DFT results

When substitutional tellurium on the iodine site (Te_I) in tetragonal thulium oxyiodide (P4/nmm, #129) is calculated with r2SCAN+rVV10 with HSE06 band edges, the photoluminescence linewidth at room temperature for recombination of a conduction-band electron with the defect in charge state 0 is 0.46 eV.